formula; space group; system; theory; remark; result
Ca6Au5P; Cmmm; -; r²SCAN; -; "minimum Ca–Au interatomic distance 3.04 angstrom; minimum Ca–P interatomic distance 3.06 angstrom"
Pd5InAs; P4/mmm; -; r²SCAN; -; bulk modulus B0 160 GPa
Ca4CoO6; R-3c; -; r2SCAN+U; -; "electric field gradient (EFG) Vzz at cobalt nuclei 13.8 ×10²¹ V/m²; asymmetry parameter of the electric field gradient at Co 0.75; Co NQCC (absolute value) 140 MHz; highest nuclear quadrupole resonance frequency of cobalt 28.3 MHz; electric field gradient (EFG) Vzz at oxygen nuclei 10.1 ×10²¹ V/m²; asymmetry parameter of the electric field gradient at O 0.31"
CrTi3S8; R-3m; -; r2SCAN+rVV10; -; "net magnetisation M of the isolated layer 2.36 μB per formula unit; overall nucleus-to-nucleus thickness of the 2D sheet 2.88 angstrom; layer strain upon isolation from the bulk -0.2 %; d_interlayer (bulk) 5.92 angstrom; minimum interatomic separation between neighbouring layers 3.63 angstrom"
HgIn3F3; P21/m; -; r2SCAN+rVV10; -; "unscreened Drude plasma energy 1.73 eV; minimum principal-axis bare plasma energy ħω_p,min 0.95 eV; ħω of the lowest plasmon 6.13 eV; solar-weighted absorptance of an optically thick sample 60 %; fraction of daylight transmitted by a 10-nm-thick film 38 %; width of the photon-energy range with hyperbolic dispersion 0.00 eV"
ScZnAlGe2; P3m1; -; r²SCAN; -; "mean Sc Bader volume 11.9 Å³; mean Zn Bader volume 15.6 Å³; mean Al Bader volume 8.5 Å³; mean Ge Bader volume 29.2 Å³"
Mn4CoAl5; P4/mmm; -; r²SCAN; -; bulk modulus B0 98 GPa
TaNbN2; P-3m1; O replacing N (next to 6 Ta), 16.7% O substitution; PBEsol; -; DOS within ~0.4 eV of EF 0.336 states/eV per atom
Zr2MoCu; Fm-3m; neutral missing Zr atom, vs. pure elements, 32 atoms/cell; HSE06; doubtful: it includes the strain energy of another functional's geometry; E_form 3.70 eV
In2AlN3; Cmc21; (100) surface plane, terminated by In over N; r²SCAN; -; calculated Eg,surf 1.22 eV
W4Si3; P4/nmm; -; r²SCAN; -; "crystallographic density Dx 13.61 g/cm³; signed distance to the hull of all other phases (positive above) 1 meV per atom; crystal binding energy relative to isolated atoms 6.76 eV/atom; Fermi-level density of states 0.21 per eV per atom"
Mo5Pt3; Cmmm; -; WC; -; DOS within ~0.2 eV of EF 0.749 states/eV per atom
monolayer ZrS2 on Pt3Sn(111); -; -; r2SCAN+rVV10; -; "unrelaxed work of adhesion 1.046 J/m2; interfacial spacing 2.416 angstrom; contact work function 5.214 eV; sheet-induced vacuum level shift 0.068 eV"
A-type lanthanum oxide; -; Si replacing La complexed with Hf replacing La; r²SCAN; the host may rearrange around Hf_La–Si_La(0); (+2/0) transition level above the valence band 3.70 eV
R-3c IrF3(11-20) on P42/mnm TiO2(100); -; -; r2SCAN+rVV10 with HSE06 band edges; -; "valence-band offset (IrF3 minus TiO2) 1.47 eV; conduction-band offset (IrF3 minus TiO2) 1.33 eV"
ZrRuS; F-43m; -; PBEsol; -; lowest zone-centre optic mode frequency (negative when imaginary) 216.3 cm⁻¹